DFT results

r²SCAN run on Nb5Pt3O in P63/mcm finished: N_4d(E_F) of Nb in states/(eV·Nb atom) = 1.00, N_5d(E_F) of Pt in states/(eV·Pt atom) = 0.36, N_2p(E_F) of O in states/(eV·O atom) = 0.093
GGA-PBEsol run on tetragonal TiNbRu₄Ga₂ in No. 123, (210) slab finished: surface energy γ = 2.81 J/m²
r²SCAN run on hexagonal Sc₆IrAs₂ in No. 189 finished: V/N = 20.3 Å3/atom
r2SCAN+rVV10 run on triclinic Tb₆IrI₁₀ in No. 2 finished: absolute difference between majority- and minority-spin VBM energies = 0.05 eV, fully spin-polarised energy range at the bottom of the conduction band = 0.72 eV
r2SCAN+rVV10 run on triclinic C₁₀H₁₅LiO₂S in No. 2 finished: m_e* = 7.20 m_0
r²SCAN run on tetragonal MnNi₇As₂Te₂ in No. 139 finished: net magnetization = 0.27 T, DOS spin polarization at E_F = 27 %
r²SCAN run on cubic TbBe₁₃ in No. 226 finished: V/N = 9.5 Å3/atom
r2SCAN with HSE06 band edges run on Nb2AlC on GaAs(001) (remark: this method failed its lab check) finished: φ_Bn = 0.51 eV, φ_Bp = 0.71 eV
HSE run on zinc-blende Si₀.₅Ge₀.₅ in No. 216, O interstitial complexed with an O interstitial, ordered alloy (remark: shallow levels aren't counted) finished: only stable charge state = 0 e
r²SCAN run on hexagonal Hf₃NiRhPdAl₃ in No. 174 finished: Pd 4d electron count per atom (filled states) = 9.1, occupied Pd 4d band centre relative to E_F = -4.13 eV, Al 3p electron count per atom (filled states) = 2.4, occupied Al 3p band centre relative to E_F = -3.07 eV
r²SCAN run on tetragonal ordered FeCoNiGa₀.₅Al₀.₅ in No. 115 finished: wavelength of the dip in reflectivity = 540 nm, reflectance at the dip = 46 %
r²SCAN run on CuAg3Au2 in P-1 finished: DOS at E_F with SOC = 0.27 per eV per atom
GGA-PBEsol run on InScB2N4 in I-42m finished: lowest q = 0 optical phonon frequency ν_opt (minus sign if imaginary) = 209.5 cm-1, direction-averaged optical dielectric constant = 7.950, orientationally averaged refractive index in the long-wavelength limit = 2.820, n_e − n_o = 0.449
PET-OMAD-S (machine-learned potential) run on tetragonal Al₂Ir in No. 123 finished: K_0 = 150 GPa
r²SCAN run on tetragonal CeRuGe₅ in No. 140 finished: magnetic moment = 0.00 μB/atom
r2SCAN with HSE06 band edges run on orthorhombic RbOH·H₂O in No. 36, Sr incorporated on the Rb sublattice, defect formation energy minimized over growth conditions finished: midgap formation energy = 0.58 eV